First-principles data

MACE-MPA-0 (machine-learned potential) gives a neutral N vacancy (next to 2 Sc and 4 Zr) in Sc3Zr5N8 [R-3m] (32-atom cell, from the pure elements) an E$_{form}$ of 3.8 eV. DFT (r2SCAN) predicts that Mn$_{3}$GeN [I4/mcm, no. 140] has a real part of the dielectric constant at a wavelength of 633 nm of 0.15 and an imaginary part of the dielectric function at 633 nm of 19. r²SCAN with HSE06 band edges predicts that a Br$_{S}$ center in Pt$_{2}$RbS$_{3}$ [R$\bar{3}$m, no. 166] has a FWHM at room temperature of the luminescence from hole capture by a centre of charge 0 of 0.38 eV. r²SCAN+rVV10 predicts that RbLiCe2Se4 [Cmcm] has an average volume per atom of 29 Å^3/atom. r²SCAN+U predicts that CuTl$_{2}$F$_{8}$ [C2/m, no. 12] has an energy above hull (E$_{hull}$) of 19 meV per atom, a crystallographic density D$_{x}$ of 7.17 g cm⁻³ and a formation energy per atom including spin-orbit coupling of -1.938 eV atom⁻¹. DFT (r2SCAN) gives Sc$_{3}$BiS$_{6}$ [P2$_{1}$/m, no. 11] an energy above hull (E$_{hull}$) of 47 meV per atom, an atomization energy per atom of 4.92 eV atom⁻¹, a crystallographic density D$_{x}$ of 4.24 g cm⁻³ and a formation energy per atom including spin-orbit coupling of -1.672 eV atom⁻¹. r²SCAN0 predicts that hausmannite (trimanganese tetroxide) has a calculated VBM–CBM gap of 4.0 eV. DFT (r2SCAN) predicts that PdMnP [P4/nmm, no. 129] has a Mn–P nearest-neighbor distance of 2.29 Å and a Pd–P nearest-neighbor distance of 2.33 Å. SevenNet-0 (machine-learned potential) predicts that AgAlSiSe4 [I-4] has a K$_{0}$ of 33 GPa. r²SCAN+rVV10 predicts that a v$_{Sr}^{×}$ center in Pd$_{2}$YSr [P2$_{1}$/m, no. 11] (Sr-rich) has an E$_{form}$ of 2.4 eV. hybrid DFT (HSE06) predicts that a v$_{O}$ center in amorphous AlMgO (atomic ratio Al:Mg:O = 28.6:14.3:57.1) (mean over sites) (remark: this method missed its lab check; a learned potential made the glass) has an E$_{vert}$(-1→0) referenced to the valence band maximum of 3.49 eV, an unrelaxed charge transition level, energy below E$_{CBM}$, -1 → 0 in the -1 geometry of 1.72 eV, an E$_{vert}$(-2→-1) referenced to the valence band maximum of 3.66 eV and an unrelaxed charge transition level, energy below E$_{CBM}$, -2 → -1 in the -2 geometry of 1.57 eV. DFT (r2SCAN) predicts that Zn$_{5}$Pd$_{4}$Nb [P4/mmm, no. 123] has a calculated VBM–CBM gap of 0.0 eV. hybrid DFT (HSE06) gives Cr$_{7}$Lu$_{2}$N$_{9}$ [P$\bar{3}$m1, no. 164] an E$_{f}$ of -1.0 eV atom⁻¹. Experimentally, KVO3 (orthorhombic, Pbcm) has a density of 2.848 g/cm³ (calculated from measured cell, X-ray density). DFT (r2SCAN) predicts that potassium metavanadate (KVO$_{3}$) [P2$_{1}$/m, no. 11] has an energy above hull (E$_{hull}$) of 32 meV per atom, an atomization energy per atom of 5.32 eV atom⁻¹ and a crystallographic density D$_{x}$ of 2.46 g cm⁻³. DFT (r2SCAN) gives the (112) surface of LiGdCl4 [I41/a] (ending in half a plane of Cl over Cl, half a plane of Cl and Cl) a sphere-integrated magnetic moment of the topmost gadolinium atoms of 6.94 μ_B. DFT (r2SCAN) predicts that ScAu2Zn2 [P21/m] has a first-neighbor distance r(Zn–Zn) of 2.68 Å, an Au–Zn nearest-neighbor distance of 2.72 Å and a Sc–Au nearest-neighbor distance of 2.74 Å. WC gives GaHf$_{2}$N [P6$_{3}$/mmc, no. 194] (+1% uniaxial strain along [1-100]) a density of states within about 0.2 eV of the Fermi energy of 0.302 states/eV per atom. DFT (r2SCAN) gives the V 2p core level of V3Al [Pm-3n] (reference: vanadium, in space group 229) an E$_{B}$ referred to the Fermi level of 511.87 eV, a core-level ΔE$_{b}$ of -0.23 eV, an initial-state contribution to the core-level shift of -0.06 eV and a core-level shift due to final-state effects of -0.17 eV. r²SCAN with HSE06 band edges gives a H$_{i}$ center in 3R-RhCuO$_{2}$ (in the growth that favours it most) a defect formation energy at mid-gap of 1.59 eV. r²SCAN+rVV10 predicts that PtTeBr$_{2}$ [P$\bar{1}$, no. 2] has a m$_{h}$* (DOS) of 1.2 m_0, a N$_{V}$ (300 K) of 3.2e+19 cm^-3 and an energy spacing of the two uppermost valence bands of 0.13 eV. r²SCAN+rVV10 predicts that Ag6TaVS8 [P-4m2] has an average Ag vibrational frequency ω$_{av}$ of 84 1/cm, an average Ta vibrational frequency ω$_{av}$ of 150 1/cm, an average V vibrational frequency ω$_{av}$ of 285 1/cm and an average S vibrational frequency ω$_{av}$ of 265 1/cm. DFT (r2SCAN) gives Ga$_{3}$RhY$_{2}$ [Cm, no. 8] a σ$_{abs}$/V for a small spherical nanoparticle in water at λ = 400–700 nm of 17 μm²/μm³ and a σ$_{abs}$/V for a small spherical nanoparticle in water at λ = 700–1350 nm of 5.3 μm²/μm³. r²SCAN+rVV10 predicts that CuPSe [Pmn2$_{1}$, no. 31] has an average volume per atom of 17 Å^3/atom. optB88-vdW predicts that CuPt$_{7}$ [Fm$\bar{3}$m, no. 225] (+3% biaxial strain in the (001) plane, other dimensions held) has a density of states within about 0.2 eV of the Fermi energy of 1.401 states/eV per atom. r²SCAN+rVV10 shifted to the HSE06 gap gives USr$_{2}$Cs$_{3}$Te$_{6}$ [C2/m, no. 12] a n(589 nm) at 29° from the a axis of 2.26, a n(589 nm) at 25° from c of 2.42 and a refractive index at 589 nm for light polarized at 34° to b of 2.55. DFT (r2SCAN) predicts that AuSb$_{2}$As [Pmm2, no. 25] has an Im ε$_{inter}$ at ħω = 0.5 eV of 51, an Im ε$_{inter}$ at ħω = 0.75 eV of 87, an Im ε$_{inter}$ at ħω = 1 eV of 74, an Im ε$_{inter}$ at ħω = 1.25 eV of 40, an Im ε$_{inter}$ at ħω = 1.5 eV of 40 and an Im ε$_{inter}$ at ħω = 2 eV of 37. DFT (r2SCAN) predicts that Ir3PtB3 [R-3] has a real part of the dielectric constant at a wavelength of 633 nm of -3.3 and an imaginary part of the dielectric function at 633 nm of 20. HSEsol predicts that TcZr$_{7}$Pb$_{8}$O$_{24}$ [R3, no. 146] has a net magnetic moment μ of 0.1 μB/atom. HSE06+D3 gives Ga4Te2SeS [Pm] (+1% uniaxial strain along [010]) a calculated VBM–CBM gap of 1.1 eV. DFT (r2SCAN) predicts that GaZnMgY [F$\bar{4}$3m, no. 216] (remark: metallic, and in good metals electrons carry most of the heat) has a bulk/shear modulus ratio of 1.72, a speed of longitudinal sound waves of 4.72 km s⁻¹, a shear sound velocity of 2.70 km s⁻¹, a mean sound velocity v$_{m}$ of 3.00 km s⁻¹, a θ$_{D}$ of 329 K and a lower limit of lattice thermal conductivity of 0.77 W/mK. DFT (r2SCAN) gives Pr3Sn5 [Cmcm] an intraband plasma frequency of 2.47 eV, an RMS Fermi velocity of 3.20 ×10⁵ m/s, a product of resistivity and mean free path of 28.3 ×10⁻¹⁶ Ω m², a smallest intraband plasma frequency of 2.32 eV, a maximum plasma frequency of 2.64 eV and a ρλ product along the best axis of 24.6 ×10⁻¹⁶ Ω m². DFT (r2SCAN) predicts that V$_{2}$BC [Cmcm, no. 63] has a σ$_{abs}$/V for a small spherical nanoparticle in water at λ = 400–700 nm of 14 μm²/μm³ and a σ$_{abs}$/V for a small spherical nanoparticle in water at λ = 700–1350 nm of 4.5 μm²/μm³.